{"compound": "alpha-Fe2O3", "method": "GGA-PBE", "cell volume V (hexagonal axes, Z = 6) [Å³]": 305.1, "volume per atom [Å³]": 10.17}
{"compound": "alpha-quartz GeO2", "method": "GGA-PBE", "volume of the unit cell (9 atoms) [Å³]": 129.3, "volume per atom [Å³]": 14.36}